DFT results

| Formula | Space group | Method | Thermal expansion coefficient along the c axis at 300 K from a machine-learned potential [10⁻⁶/K] |
|---|---|---|---|
| hexagonal Al3Ga2Mo | P6322 | a learned potential, quasi-harmonic to first order, on a structure that the potential relaxed and DFT didn't | 9.2 |
| DyPtGa | Pnma | a learned potential, quasi-harmonic to first order, on a structure that the potential relaxed and DFT didn't | 9.4 |
| LuMnC2 | P63/mmc | a learned potential, quasi-harmonic to first order, on a structure that the potential relaxed and DFT didn't | 6.9 |
| cubic Pd7Yb4Ge6 | Im-3m | a learned potential, quasi-harmonic to first order, on a structure that the potential relaxed and DFT didn't | 13.2 |